First-principles data

At the r2SCAN level, Ta2Fe (I4/mcm) shows a compression modulus of 209 GPa.
According to r2SCAN+rVV10, KCaBi (Pnma) has a compression modulus of 24 GPa.
According to PBEsol, ZrPtGe (F-43m) has a compression modulus of 159 GPa.
According to r2SCAN, RbCeS2 (R-3m) has a compression modulus of 40 GPa.
According to r2SCAN, V3BC (Cmcm) has a compression modulus of 247 GPa.
At the PET-OMat-S+D3(BJ) (machine-learned potential) level, BiSbSe3 (R3m) shows a compression modulus of 39 GPa.
According to PBEsol, AlBP2 (P3m1) (+0.5% biaxial strain in the (11-20) plane) has a compression modulus of 105 GPa.
At the r2SCAN level, PbAlO3 (R3) shows a compression modulus of 155 GPa.
At the PET-OMAD-S (machine-learned potential) level, SrRh2 (Fd-3m) shows a compression modulus of 126 GPa.
At the r2SCAN+rVV10 level, Na5TaO5 (C2/c) shows a compression modulus of 64 GPa.
According to PBE, NaVF6 (Fm-3m) has a compression modulus of 21 GPa.
According to r2SCAN, ZrVGe (P4/nmm) has a compression modulus of 158 GPa.